First-principles data

Li₂MgZnN₂ (space group R3m) by HSE → net magnetic moment 0.00 μB/formula unit